compound & symmetry & theory & remark & result \\
\hline
tetragonal Mg$_2$TiGa & P4/mmm, #123 & rSCAN & - & conventional cell volume 70.69 Å³; number of formula units Z 1; volume per atom 17.67 Å³ \\
monoclinic Pd$_3$AuCu$_2$Sn$_8$ & Pm, #6 & r2SCAN & - & conventional cell volume 297.1 Å³; number of atoms in the cell 14; volume per atom 21.22 Å³ \\
YCrO3 & Pnma & PBEsol & not the ground state & volume of the conventional unit cell (Z = 4) 214.9 Å³ \\
tetragonal ScFeO$_3$ & P4mm, #99 & rev-vdW-DF2 & - & volume of the unit cell 59.85 Å³; number of formula units Z 1 \\
γ′-TaCo$_3$ & - & PBEsol & - & volume of the conventional unit cell (Z = 1) 46.53 Å³ \\
rhombohedral In$_2$PSb & R3m, #160 & PET-MAD-S 1.6 (machine-learned potential) & - & volume of the conventional unit cell (hexagonal axes) 361.5 Å³; number of formula units Z 3; volume per atom 30.13 Å³ \\
monoclinic CdMg$_3$S$_4$ & Cm, #8 & WC & - & volume of the unit cell 378.3 Å³; number of formula units Z 2 \\
monoclinic Sr$_3$LaY$_2$Te$_6$ & C2/m, #12 & r2SCAN+rVV10 & - & unit-cell volume 796.8 Å³; number of atoms in the cell 24 \\
tetragonal CsCdSb & P4/nmm, #129 & r2SCAN+rVV10 & - & unit-cell volume 215.1 Å³; number of atoms in the cell 6; volume per atom 35.85 Å³ \\
monoclinic Ga$_2$PN & Cm, #8 & PBEsol & - & unit-cell volume 245.9 Å³; number of formula units Z 4 \\
monoclinic Y$_4$SnSbSe$_2$ & P2/m, #10 & HSE06 & - & unit cell volume (Z = 1) 215.6 Å³; volume per atom 26.95 Å³ \\
PbLaO2Cl & Cmcm & r2SCAN+rVV10 & - & unit cell volume 393.6 Å³; number of atoms in the cell 20 \\